Calculated properties

SrCa4Si2 (space group C2/c)
functional: r²SCAN
remark: the magnetic order is undecided
max. atomic moment: 0.09 Bohr magnetons
spontaneous magnetization: 0.10 T
absolute spin polarisation at the Fermi level: 56 %

Ti₅V₂MnC₈ (space group I4/mmm)
functional: r²SCAN
remark: the magnetic order is undecided
max. atomic moment: 2.35 Bohr magnetons
spontaneous magnetization: 0.17 T
absolute spin polarisation at the Fermi level: 20 %

MnFe₇(PO₄)₈ (space group Pm)
functional: r2SCAN+U
remark: the magnetic order is undecided
max. atomic moment: 3.98 Bohr magnetons
spontaneous magnetization: 0.02 T
ferromagnetic stabilization energy relative to the lowest competing magnetic order: -50 meV per magnetic atom

spinel nickel germanate
functional: r2SCAN+U
max. atomic moment: 1.70 Bohr magnetons
spontaneous magnetization: 0.00 T
ferromagnetic stabilization energy relative to the lowest competing magnetic order: -3 meV per magnetic atom
observed: ordered moment = 2.2 μB (spinel, for Ni, neutron diffraction)

Fe₃Ni₂Cu₃ (space group P4mm)
functional: r²SCAN
max. atomic moment: 3.10 Bohr magnetons
spontaneous magnetization: 1.30 T
absolute spin polarisation at the Fermi level: 63 %
ferromagnetic stabilization energy relative to the lowest competing magnetic order: 5 meV per magnetic atom

Sc4ZrO (space group R-3m)
functional: r²SCAN
max. atomic moment: 0.24 Bohr magnetons
spontaneous magnetization: 0.00 T
absolute spin polarisation at the Fermi level: 0.00 %
ferromagnetic stabilization energy relative to the lowest competing magnetic order: -10 meV per magnetic atom

Hf₂Ni₂Rh₄B (space group I4/mmm)
functional: r²SCAN
max. atomic moment: 0.18 Bohr magnetons
spontaneous magnetization: 0.04 T
absolute spin polarisation at the Fermi level: 63 %
ferromagnetic stabilization energy relative to the lowest competing magnetic order: 4 meV per magnetic atom